First-principles data

WC predicts that tetragonal Au1 Ga1 Se2 (P42/m) has a conventional cell volume of 233.0 Å³ and a number of formula units Z of 2.
optB88-vdW gives Heusler Pd2MnSn a cell volume of 264.2 Å³ and a number of formula units Z of 4.
r2SCAN+rVV10 predicts that monoclinic S2 Sn2 Te1 (C2/m) has a volume of the unit cell (Z = 4) of 521.6 Å³.
r2SCAN+rVV10 predicts that rhombohedral H1 Te2 V1 (R3m) has a volume of the conventional unit cell (hexagonal axes, Z = 3) of 225.4 Å³.
DFT-HSE06 predicts that tetragonal Al3 Co1 Pt2 (P4/mmm) has a cell volume V (6 atoms) of 79.55 Å³.
optB88-vdW predicts that monoclinic manganese tetraboride (MnB4) (P21/c) has a volume of the unit cell (Z = 4) of 145.6 Å³ and a volume per atom of 7.280 Å³.
GFN1-xTB (tight binding) predicts that hexagonal Nb1 Se8 W3 (P-6m2) has a unit-cell volume (12 atoms) of 222.9 Å³.
r2SCAN+rVV10 gives trigonal Ag25 Bi3 O18 (P-3) a cell volume V of 715.3 Å³, a number of atoms in the cell of 46 and a volume per atom of 15.55 Å³.